{"compound": "ScRh3C", "space_group": "Pm-3m", "method": "PBEsol+DMFT", "electronic specific heat coefficient [mJ/(mol K²)]": 1.355}
{"compound": "AlB2-type NbB₂", "method": "PBEsol+DMFT", "electronic specific heat coefficient [mJ/(mol K²)]": 2.607, "expt.": "Sommerfeld coefficient = 2.361 mJ/(mol K²)"}
{"compound": "cubic NbCo₂Ti", "space_group": "Fm-3m", "method": "PBEsol+DMFT", "electronic specific heat coefficient [mJ/(mol K²)]": 30.092}
{"compound": "cubic Hf₂Co₆B", "space_group": "Fm-3m", "system": "(1 1 1)-oriented surface, d_slab = 4.3 Å", "method": "PBEsol+DMFT", "electronic specific heat coefficient [mJ/(mol K²)]": 122.40}
{"compound": "hexagonal Hf₂Mn₃Ga", "space_group": "P6₃/mmc", "method": "PBEsol+DMFT", "electronic specific heat coefficient [mJ/(mol K²)]": 18.558}
{"compound": "Zr2TiGa2", "space_group": "P4/mbm", "system": "(100) surface, 3.5 Å film", "method": "PBEsol+DMFT", "electronic specific heat coefficient [mJ/(mol K²)]": 51.05}
{"compound": "FeCo2S4", "space_group": "C2/m", "method": "PBEsol+DMFT", "electronic specific heat coefficient [mJ/(mol K²)]": 21.413}
{"compound": "monoclinic NaCuNiSe₂", "space_group": "Cm", "method": "PBEsol+DMFT", "electronic specific heat coefficient [mJ/(mol K²)]": 15.105}
{"compound": "rhombohedral Zr₂Al₃Ni", "space_group": "R-3m", "method": "PBEsol+DMFT", "electronic specific heat coefficient [mJ/(mol K²)]": 14.496}
{"compound": "trigonal Rh₂In₃", "space_group": "P-3m1", "method": "PBEsol+DMFT", "electronic specific heat coefficient [mJ/(mol K²)]": 8.105}
{"compound": "monoclinic In₂CuGa₃O₆", "space_group": "C2/m", "system": "(001)-plane biaxial strain: +3%", "method": "PBEsol+DMFT", "electronic specific heat coefficient [mJ/(mol K²)]": 9.23}
{"compound": "Sr2RuN2", "space_group": "I4/mmm", "method": "PBEsol+DMFT", "electronic specific heat coefficient [mJ/(mol K²)]": 1.955}